DFT results

DFT-r2SCAN gives B1 C2 W3 (P-6m2, hexagonal) a bulk modulus of 365 GPa.

DFT-HSE06 gives the H-S pair (H_i–S_O) in α-quartz SiO2 (P3_221, trigonal) (remark: the host may rearrange around S_O–H_i(+2)) a transition level above valence band (+2/+1) of 0.15 eV and a transition level below conduction band (+2/+1) of 7.63 eV.

DFT-r2SCAN gives Sc6 Si1 Te5 (C2/m, monoclinic) a mean Bader basin volume (Sc) of 12.5 Å³, a mean Bader basin volume (Si) of 32.3 Å³ and a mean Bader basin volume (Te) of 38.2 Å³.

r²SCAN with HSE06 band edges gives Pb on Bi's site in α-Bi2O3 (P21/c) (site 4e at 0.02 0.18 0.36) an emission width at 300 K (electron capture at charge 0) of 0.54 eV.

r²SCAN+rVV10 predicts that CeScBr6 (P-31m) has a nearest neighbours (Sc–Br) of 2.66 Å and a nearest neighbours (Ce–Br) of 2.92 Å.

optB88-vdW gives Cl4 W1 (C2/m, monoclinic) a formation energy of -1.10 eV per atom. In the lab, Cl4 W1 (C2/m) shows a formation enthalpy of -443 kJ/mol (298 K).

r²SCAN+rVV10 gives Mg3 Sb2 (R-3c, rhombohedral) a mean Bader charge (Mg) of 1.56 e and a mean Bader charge (Sb) of -2.34 e.

r²SCAN+U predicts that Ba3 Mn2 O6 (I4/mmm, tetragonal) has a rms displacement at 298 K (Ba, c) of 0.077 Å, a rms displacement at 298 K (Ba, perpendicular to c) of 0.078 Å, a rms displacement at 298 K (Mn, c) of 0.073 Å, a rms displacement at 298 K (Mn, perpendicular to c) of 0.063 Å, a rms displacement at 298 K (O, c) of 0.097 Å and a rms displacement at 298 K (O, perpendicular to c) of 0.087 Å.

DFT-r2SCAN gives Au3 Ti4 (I4/mmm, tetragonal) a volume of 16.9 Å³ per atom.

PBE0 gives the vacancy-Si pair (VO–SiHf) in m-HfO2 (remark: some electrons of Si_Hf–v_O(-4) may be the host's own; some electrons of Si_Hf(-2) may be the host's own) a binding energy (positive if they attract) (Si_Hf(-2) + v_O(-2) → Si_Hf–v_O(-4)) of 1.33 eV.

DFT-r2SCAN gives In2 Nb1 Ni9 (P4/mmm, tetragonal) an electrons per atom (filled shells, Nb 4d) of 4.4, a band centre from the Fermi level (filled shells, Nb 4d) of -3.40 eV, an electrons per atom (filled shells, Ni 3d) of 8.9, a band centre from the Fermi level (filled shells, Ni 3d) of -1.81 eV, an electrons per atom (filled shells, In 5s) of 1.3 and a band centre from the Fermi level (filled shells, In 5s) of -6.67 eV.

r²SCAN shifted to the HSE06 gap + SOC predicts that RbBiIF3 (C2/m) has an onset of direct absorption at 1 per μm of 3.14 eV, a computed onset above band gap of 0.10 eV, an onset of direct absorption at 10 per μm of 3.43 eV, a direct absorption at 589 nm of 0.00 per μm and an efficiency of an ideal solar cell 0.5 μm thick by direct absorption of 3.0 %.

DFT-r2SCAN predicts that Ni1 Pt1 Ta2 (P4mm, tetragonal) has a bulk modulus of 240 GPa.

DFT-r2SCAN predicts that SrAgZn2 (R3m) has a nearest neighbours (Zn–Zn) of 2.60 Å, a nearest neighbours (Ag–Zn) of 2.64 Å and a nearest neighbours (Sr–Ag) of 3.20 Å.

DFT-r2SCAN predicts that LuH2Se2Cl (P21/m) has a lowest optical phonon at the zone centre (negative if imaginary) of 52.96 cm⁻¹.

r²SCAN+rVV10 gives Ca1 Cl4 Eu1 (Cmmm, orthorhombic) an energy above hull of 58 meV/atom, a cohesive energy of 4.41 eV/atom and a density of 3.08 g/cm³.

DFT-r2SCAN gives La3 Pd1 Pt2 Sn3 (P-62m, hexagonal) an absorption of a small sphere in water (400 to 700 nm) of 15 μm²/μm³ and an absorption of a small sphere in water (700 to 1350 nm) of 3.9 μm²/μm³.

DFT-PBEsol gives Sc2LiGa3 (P3m1) a bulk modulus of 75 GPa.

SOGGA gives Co4 Ni1 Rh3 (Pm, monoclinic) (remark: doubtful: it includes the strain energy of another functional's geometry) a formation energy of 0.08 eV per atom.

MN15-L predicts that 4H-SiC has a computed smallest direct gap of 3.691 eV. Measurements on SiC (3C, F-43m) find a smallest direct gap of 6.0 eV (298 K).

DFT-r2SCAN predicts that F3 Nb1 O1 (P2_12_12_1, orthorhombic) has a distance to the next valence band of 0.00 eV.

MVS gives La3 O6 Y1 (P-6m2, hexagonal) a computed widest gap near the Fermi level of 2.197 eV and a computed gap between filled and empty levels of 2.197 eV.

DFT-HSE06 gives Cu2CdSiSe3Te (Cm) a volume of 24.1 Å³ per atom.

MACE-MPA-0 (machine-learned potential) gives In5 Ni1 (P4/mmm, tetragonal) an energy relative to the Pmma structure of 40.39 meV/atom.